Calculated properties

Q: What does HSE06 hybrid DFT give for AlSiSe3 (#162)?
A: The calculated minimum direct energy gap is 2.98 eV.

Task: estimate the r2SCAN+rVV10 result for the (110) surface of LuRu (Pm-3m).
Answer: work function 4.07 eV

Q: What does DFT (PBEsol) give for fluorite-type ScH2?
A: The θ_D^el is 777.3 K.

Q: What does r2SCAN meta-GGA give for ZrRuSb (#189)?
A: The calculated density is 9.20 g/cm³, the cohesive energy is 5.46 eV per atom and the DOS(E_F) is 0.694 per eV per atom.